DFT results

r2SCAN+rVV10 predicts that F$_3$N in P$\bar{3}$ has a cell volume V (8 atoms) of 106.7 Å³.

r2SCAN predicts that LaMoO3 in Pnma has a cell volume V (20 atoms) of 264.2 Å³.